Simulation summary

Calculations on SnIrTe$_4$ (#10) (P2/m site ordering, fraction of unlike pairs = 67%) with HISS (remark: doubtful: it includes the strain energy of another functional's geometry) yield an energy relative to the C2/m order of -13.11 meV/atom.